Calculated properties

We ran r²SCAN on orthorhombic K₂PdO₂ in Cmc2₁ and found that its cell volume is 331.4 Å³, its number of formula units Z is 4 and its volume per atom is 16.57 Å³.